[hybrid DFT (HSE06)] Sn2Si2CGe3 in Amm2: density of states within about 0.2 eV of the Fermi level = 0.068 states/eV per atom, shear modulus (Hill average) = 44.79 GPa, Young's modulus (Hill average) = 112.8 GPa, Poisson's ratio (Hill average) = 0.260, Vickers hardness (empirical estimate) = 6.764 GPa, longitudinal speed of sound in a polycrystal = 5.221 km/s
[DFT (r2SCAN)] SrCaMg4Si2Sn2 in Amm2: density of states within about 0.2 eV of the Fermi level = 0.281 states/eV per atom
[rev-vdW-DF2] Pd4SnBi in F-43m: density of states within about 0.2 eV of the Fermi level = 1.087 states/eV per atom, elastic constant C11 = 114.8 GPa, elastic constant C12 = 130.3 GPa, elastic constant C44 = 2.08 GPa
[DFT (r2SCAN)] LiAu5 in P2/m, in the unit cell of CuAu5: density of states within about 0.2 eV of the Fermi level = 0.252 states/eV per atom
[DFT-PBEsol] CaSc2Au3 in P4/mmm: density of states within about 0.2 eV of the Fermi level = 0.692 states/eV per atom, shear modulus (Hill average) = 31.87 GPa, Young's modulus (Hill average) = 85.45 GPa, elastic constant C11 = 114.7 GPa, elastic constant C12 = 76.62 GPa, elastic constant C13 = 70.99 GPa
[HISS+SOC] Rh2ZnB2 in I4/mmm: density of states within about 0.2 eV of the Fermi level = 0.153 states/eV per atom
[PBEsol+SOC] Hf2FeIr in P4/mmm: density of states within about 0.2 eV of the Fermi level = 0.561 states/eV per atom, largest spin moment on one atom = 1.046 μB, largest orbital moment on one atom, in size = 0.020 μB
[hybrid DFT (HSE06)] TaGeSb, thin (100)-oriented layer, thickness ≈ 7 Å, indices referred to the ordered cell, V substituted for the outermost Ta: density of states within about 0.2 eV of the Fermi level = 0.235 states/eV per atom, spin polarisation near the Fermi level = -76.57 %, largest spin moment on one atom = 2.102 μB
[MS-PBEl] V2Se3 in R-3: density of states within about 0.2 eV of the Fermi level = 0.770 states/eV per atom, spin polarisation near the Fermi level = 67.98 %, largest spin moment on one atom = 2.076 μB
[DFT (LDA)] LaTeSe2O in P4/nmm, biaxial ε∥ = +2.25%, (001) plane: density of states within about 0.2 eV of the Fermi level = 0.191 states/eV per atom
[DFT (LDA)] Hf3TaP4 in P3m1: density of states within about 0.2 eV of the Fermi level = 0.321 states/eV per atom
[DFT (r2SCAN)] TiRhGe in P6_3/mmc: density of states within about 0.2 eV of the Fermi level = 0.594 states/eV per atom
[DFT-PBEsol] Pt5Ni4 in C2/m: density of states within about 0.2 eV of the Fermi level = 1.599 states/eV per atom, spin polarisation near the Fermi level = -41.15 %, shear modulus (Hill average) = 90.03 GPa, Young's modulus (Hill average) = 241.4 GPa, largest spin moment on one atom = 0.706 μB, Poisson's ratio (Hill average) = 0.341
[PBEsol+U] Gd2B3C2 in Cmmm: density of states within about 0.2 eV of the Fermi level = 0.292 states/eV per atom, spin polarisation near the Fermi level = -3.23 %, largest spin moment on one atom = 6.915 μB
[hybrid DFT (HSE06)] UIr2Ge2 in P4/nmm, (100) surface, 8.3 Å film (remark: not the ground state): density of states within about 0.2 eV of the Fermi level = 0.359 states/eV per atom, spin polarisation near the Fermi level = 1.97 %
[DFT (LDA)] W3Mo3Al2 in R32: density of states within about 0.2 eV of the Fermi level = 0.431 states/eV per atom